TaCu3Po4 (P-43m), temperature: 300; Boltzmann equation in r2SCAN; r2SCAN BTE lattice thermal conductivity at 300 K, averaged over x, y and z 3.06 W m⁻¹ K⁻¹; minimum over directions of the lattice thermal conductivity κl at 300 K from r2SCAN Boltzmann transport 3.06 W m⁻¹ K⁻¹; κL,max/κL,min at 300 K (r2SCAN, BTE) 1.00; average frequency-normalised phonon linewidth at 300 K (Boltzmann transport, r2SCAN) 1.15 %; Wigner coherence term as a fraction of the total lattice thermal conductivity at 300 K (r2SCAN, Boltzmann transport) 1.35 %
Sr2AgSc2Ge2VO12 (I41/acd), temperature: 300; Boltzmann equation in r2SCAN; r2SCAN BTE lattice thermal conductivity at 300 K, averaged over x, y and z 1.74 W m⁻¹ K⁻¹; minimum over directions of the lattice thermal conductivity κl at 300 K from r2SCAN Boltzmann transport 1.61 W m⁻¹ K⁻¹; κL,max/κL,min at 300 K (r2SCAN, BTE) 1.24; average frequency-normalised phonon linewidth at 300 K (Boltzmann transport, r2SCAN) 2.78 %; Wigner coherence term as a fraction of the total lattice thermal conductivity at 300 K (r2SCAN, Boltzmann transport) 42.34 %
HfSi2As2S2 (P-3m1), temperature: 300; Boltzmann equation in r2SCAN+D4; r2SCAN BTE lattice thermal conductivity at 300 K, averaged over x, y and z 32.38 W m⁻¹ K⁻¹; minimum over directions of the lattice thermal conductivity κl at 300 K from r2SCAN Boltzmann transport 0.99 W m⁻¹ K⁻¹; κ_lat anisotropy (most conductive over least conductive direction) at T = 300 K in r2SCAN with a dispersion correction 48.4; mean relative phonon linewidth at 300 K (dispersion-corrected r2SCAN) 1.1 %; Wigner coherence term as a fraction of the total lattice thermal conductivity at 300 K (r2SCAN, Boltzmann transport) 0.22 %
zirconium diselenide (P-3m1), temperature: 300; Boltzmann equation in r2SCAN+rVV10; r2SCAN BTE lattice thermal conductivity at 300 K, averaged over x, y and z 8.10 W m⁻¹ K⁻¹; minimum over directions of the lattice thermal conductivity κl at 300 K from r2SCAN Boltzmann transport 2.22 W m⁻¹ K⁻¹; κL,max/κL,min at 300 K (r2SCAN, BTE) 4.98; average frequency-normalised phonon linewidth at 300 K (Boltzmann transport, r2SCAN) 1.80 %; Wigner coherence term as a fraction of the total lattice thermal conductivity at 300 K (r2SCAN, Boltzmann transport) 1.00 %
BSF (P63mc), temperature: 300, grain: 20; Boltzmann equation in r2SCAN+rVV10; r2SCAN BTE lattice thermal conductivity at 300 K, averaged over x, y and z 17.11 W m⁻¹ K⁻¹; minimum over directions of the lattice thermal conductivity κl at 300 K from r2SCAN Boltzmann transport 1.26 W m⁻¹ K⁻¹; κL,max/κL,min at 300 K (r2SCAN, BTE) 19.84; average frequency-normalised phonon linewidth at 300 K (Boltzmann transport, r2SCAN) 1.28 %; Wigner coherence term as a fraction of the total lattice thermal conductivity at 300 K (r2SCAN, Boltzmann transport) 0.37 %; orientationally averaged lattice contribution to the thermal conductivity for a crystallite size of 20 nm at 300 K (vdW-corrected r2SCAN) 6.8 W m⁻¹ K⁻¹
InCdPSe (Pmn21), temperature: 300; Boltzmann equation in r2SCAN+rVV10; r2SCAN BTE lattice thermal conductivity at 300 K, averaged over x, y and z 7.49 W m⁻¹ K⁻¹; lattice thermal conductivity along the least conductive direction at 300 K (dispersion-corrected r2SCAN) 6.03 W m⁻¹ K⁻¹; κ_lat anisotropy (most conductive over least conductive direction) at T = 300 K in r2SCAN with a dispersion correction 1.45; mean relative phonon linewidth at 300 K (dispersion-corrected r2SCAN) 1.5 %; Wigner coherence term as a fraction of the total lattice thermal conductivity at 300 K (r2SCAN, Boltzmann transport) 1.10 %